DFT results

Compound	Symmetry	Case	Theory	Remark	Result
RbCsMgBrCl3	I4mm	(001) in-plane biaxial strain of +3%, no out-of-plane cell relaxation	LAK	-	energy difference ΔE with respect to the unstrained lattice 8.686 meV per atom; average in-plane stress (σ_xx + σ_yy)/2 (tensile > 0) 1.465 GPa
Cu2Au3	I4/mmm	-	r2SCAN meta-GGA	-	spectral reflectance R(λ) at 450 nm 51 %; spectral reflectance R(λ) at 550 nm 62 %; spectral reflectance R(λ) at 633 nm 71 %; spectral reflectance R(λ) at 650 nm 74 %
ordered CuIn0.5Al0.5Te2	I-4	mercury on the indium site (HgIn), sublattice concentration 1/5	r2SCAN meta-GGA	-	lattice parameter a 6.131 Å; lattice parameter c 12.24 Å; avg. dopant–NN distance (4 neighbors) 2.817 Å; volumetric strain based on volume per atom -0.247 %
AgCu7	Fm-3m	-	HSEsol	-	N(E) within ~0.2 eV of E_F 0.234 states/eV per atom
HfZr2C3	P-3m1	compare: mixture	LDA against the same mixture relaxed again	-	formation energy with respect to competing phases (LDA) 2 meV per atom
Li2SrO2	P-3m1	-	r²SCAN+rVV10	-	enthalpy of formation -2.35 eV per atom
MgTa2O6	Pbcn	Ta on Mg's site	r²SCAN with HSE06 band edges	further charges may be stable	300 K emission peak width (FWHM) for capture of a VBM hole by the +2 charge state 0.58 eV
Ti2Fe3Sb2	R3m	-	r2SCAN meta-GGA	-	total DOS at the Fermi energy calculated with SOC 0.20 per eV per atom
Pd8Te	I4/mmm	+1% uniaxial strain along [001]	r2SCAN meta-GGA	-	lowest optical-branch frequency at the BZ center (negative for an imaginary mode) 59.21 cm-1
CrFe6Ge6	P6/mmm	-	PET-OMat-S (machine-learned potential)	without LO-TO splitting	ω_max(Γ) 339 cm-1
NbW3Mo6	P21/m	-	r2SCAN meta-GGA	-	unscreened plasma frequency 6.94 eV; root mean square (RMS) electron velocity on the Fermi surface 7.90 ×10⁵ m/s; figure of merit ρ_0λ 8.40 ×10⁻¹⁶ Ω m²; ħω_p,min 6.89 eV; maximum plasma frequency 7.01 eV; ρλ product along the best axis 7.83 ×10⁻¹⁶ Ω m²
SbRh3	Pm-3m	-	PBEsol+SOC	-	lowest optical-branch frequency at the BZ center (negative for an imaginary mode) 122.7 cm-1